crystal & space group & theory & calculated band gap [eV] \\
\hline
BaO$_{6}$PbTi$_{2}$ & #25 & DD-RSH-CAM & 4.2 \\